Calculated properties

| Compound | Symmetry | Method | Remark | Result |
|---|---|---|---|---|
| B1 NdP | - | mTASK | other calculations of this phase find no net moment | total magnetic moment 3.00 μB/formula unit |
| EuAgTeF | No. 129 | r2SCANh | another spin order may be lower | magnetic moment per formula unit 7.0 μB |
| Na3WSb3Te2O18 | No. 143 | r2SCAN+rVV10 | - | total magnetic moment 0.00 μB per formula unit |
| Zn3MnS4 | No. 121 | r2SCAN+rVV10 | - | magnetic moment per formula unit 0.00 μB |
| Hf2CrMn3 | No. 166 | LDA | doubtful | net magnetic moment 2.39 μB per formula unit |
| BaZnOTe | R3m | r²SCAN | - | net moment m per formula unit 0.00 Bohr magnetons |
| CuCd(SeO3)2 | No. 14 | PBE | in its own antiferromagnetic order | total magnetic moment 0.00 μB/formula unit |
| CuZnMnO4 | No. 74 | r2SCAN+U | - | magnetic moment 2.00 μB/formula unit |